| Compound | Symmetry | Method | Result |
|---|---|---|---|
| barium strontium iridium sulfide (Ba₂Sr₂IrS₆) | R32, No. 155 | AM05 | unit cell volume (hexagonal axes, 66 atoms) 1650 Å³; volume per atom 25.00 Å³ |
| scandium gallium tantalum oxide (ScGaTa₂O₈) | Cm, No. 8 | MACE-MPA-0 (machine-learned potential) | unit cell volume (24 atoms) 323.8 Å³; volume per atom 13.49 Å³ |
| calcium magnesium antimonide (CaMg₂Sb₂) | P3̄m1, No. 164 | PBEsol | cell volume 139.3 Å³; number of formula units Z 1; volume per atom 27.86 Å³ |
| Ca-Y-Cu-Ga compound CaYCu₂Ga₄ | Amm2, No. 38 | PBEsol | volume of the unit cell (Z = 2) 277.5 Å³ |
| Mg₂Cd₂Se₃Te | Cm, No. 8 | r2SCAN+SOC | cell volume V (16 atoms) 372.9 Å³ |
| YOCl | R3̄m, No. 166 | r2SCAN+rVV10 | cell volume V (hexagonal axes, 18 atoms) 345.6 Å³ |
| NaY₆Bi₂MgTe₆ | P3m1, No. 156 | r2SCAN+rVV10 | conventional cell volume 489.1 Å³; number of atoms in the cell 16; volume per atom 30.57 Å³ |
| tin carbide (SnC) | P3m1, No. 156 | PET-OMat-S (machine-learned potential) | unit cell volume 101.2 Å³; number of formula units Z 3 |
| AlGeSe3 | R-3 | r2SCAN+D4 | unit cell volume (hexagonal axes, Z = 6) 699.0 Å³ |
| strontium platinum gallium germanide (Sr₂Pt₂GaGe) | P4mm, No. 99 | PBEsol | unit cell volume 140.4 Å³; number of formula units Z 1 |
| Zr-Hf compound Zr₃Hf | Pm3̄m, No. 221 | PBE | cell volume V 92.01 Å³; number of formula units Z 1; volume per atom 23.00 Å³ |
| MgZnO2 | P4/mmm | SevenNet-l3i5+D3(BJ) (machine-learned potential) | volume of the unit cell 38.67 Å³; number of formula units Z 1 |
| Au-Zn compound AuZn | P4/nmm, No. 129 | optB88-vdW | unit cell volume (4 atoms) 67.61 Å³; volume per atom 16.90 Å³ |
| TiPtSi2 | Pmn21 | SevenNet-l3i5 (machine-learned potential) | unit-cell volume 125.5 Å³; number of atoms in the cell 8 |
| aluminum arsenide (AlAs) | - | PBEsol | conventional cell volume 183.4 Å³; number of formula units Z 4; volume per atom 22.92 Å³ |
| TiSnS3Se | P3m1 | r2SCAN+D3(BJ) | unit cell volume 131.4 Å³; number of atoms in the cell 6 |
| Zn2In2S5 | R3m | vdW-DF-cx | unit cell volume (hexagonal axes) 587.8 Å³; number of formula units Z 3 |
| In₂TeSe₂ | C2/m, No. 12 | r2SCAN+rVV10 | unit cell volume 583.4 Å³; number of atoms in the cell 20; volume per atom 29.17 Å³ |
| tin bismuth telluride (SnBi₂Te₄) | I4̄m2, No. 119 | PBEsol | unit cell volume 481.7 Å³; number of atoms in the cell 14; volume per atom 34.41 Å³ |
| corundum V2O3 | R-3c | PBEsol | conventional cell volume (hexagonal axes) 281.9 Å³; number of formula units Z 6 |
| Ba₂AsVO₆ | Amm2, No. 38 | PBEsol | unit cell volume (20 atoms) 325.0 Å³; volume per atom 16.25 Å³ |
| La3CoGa3 | C2/m | r2SCAN | volume of the unit cell 683.5 Å³; number of formula units Z 4 |
| Ga₃PAs₂ | C2, No. 5 | r2SCAN | cell volume (24 atoms) 524.6 Å³ |
| manganese iron silicide (MnFe₃Si₄) | R3, No. 146 | PBEsol | unit cell volume (hexagonal axes) 261.8 Å³; number of atoms in the cell 24 |